DFT results

## SnSc32Sr15O64 (Fmm2)
r2SCAN results
net magnetisation: 0.00 μB per formula unit

## CrMnO4 (Pca2_1)
r²SCAN+U results
net magnetisation: 5.00 μB per formula unit

## Ta2Se5 (Pmmn)
r²SCAN+rVV10 results
net magnetisation: 0.00 μB per formula unit

## Mn3Sc2Ge (Ama2)
r2SCAN results
net magnetisation: 0.00 μB per formula unit

## delafossite TaAgN2
HSE06 results
net magnetisation: 0.00 μB per formula unit

## WReS3Se (P3m1)
r2SCAN results
remark: another spin order may be lower
net magnetisation: 0.76 μB per formula unit

## Pb4SnSe5 (R-3m)
r²SCAN+rVV10 results
net magnetisation: 0.00 μB per formula unit

## Co5Ru4 (I4/mmm)
r2SCAN results
remark: another spin order may be lower
net magnetisation: 10.38 μB per formula unit

## Pd3Se4 (Fd-3m)
r²SCAN+rVV10 results
net magnetisation: 0.00 μB per formula unit

## Zr2Fe3Ge (P63/mmc)
WC results
net magnetisation: 4.01 μB per formula unit

## PdN6O14 (P21/c)
r²SCAN+rVV10 results
net magnetisation: 0.00 μB per formula unit

## TiBrCl (P4/nmm)
HSE06 results
remark: another spin order may be lower
net magnetisation: 2.00 μB per formula unit

## Eu2BN2I (R-3m)
r2SCAN results
net magnetisation: 14.00 μB per formula unit

## VNaO3 (Cmcm)
r2SCAN results
net magnetisation: 0.00 μB per formula unit

## Gd2Mo2O7 (I41/a)
r²SCAN+U results
net magnetisation: 18.00 μB per formula unit

## ice VIII (H2O) (I41/amd)
r²SCAN0 results
net magnetisation: 0.00 μB per formula unit

## TaHfN2 (Pbcm)
OFR2 results
net magnetisation: 0.00 μB per formula unit

## In2KCsF6 (P2_1/m)
r²SCAN+rVV10 results
net magnetisation: 0.00 μB per formula unit

## Cd14GeSe16 (I-42m)
r²SCAN+rVV10 results
net magnetisation: 0.00 μB per formula unit

## IrHfLi4O6 (C2)
r2SCAN results
net magnetisation: 0.00 μB per formula unit

## CuNiIr (P3m1)
PBE results
remark: another spin order may be lower
net magnetisation: 0.70 μB per formula unit

## ZnAuNi2 (P4/mmm)
PBEsol results
net magnetisation: 0.51 μB per formula unit

## CdHgOSe (Pca2_1)
r2SCAN results
net magnetisation: 0.00 μB per formula unit

## NiTlCs2O4 (P-1)
r²SCAN+U results
remark: the magnetic order is undecided
net magnetisation: 1.00 μB per formula unit

## PbSr7Ba24O32 (R3m)
r²SCAN0 results
net magnetisation: 0.00 μB per formula unit

## CuLaS2 (P2_1/c)
r2SCAN results
net magnetisation: 0.00 μB per formula unit

## MoRb4S4 (P-43m)
HSEsol results
remark: another spin order may be lower
net magnetisation: 2.00 μB per formula unit

## TcPt15PS15 (P1)
r2SCAN results
net magnetisation: 0.00 μB per formula unit

## Ti3GaC4 (Pm-3m)
r2SCAN results
net magnetisation: 0.00 μB per formula unit

## Zn4Fe5Si (P4/mmm)
HSE06 results
remark: another spin order may be lower
net magnetisation: 12.60 μB per formula unit

## Cu2CdSe6 (P21/c)
r2SCAN results
net magnetisation: 0.00 μB per formula unit

## InY2Si2 (P4/mbm)
revTPSS results
net magnetisation: 0.00 μB per formula unit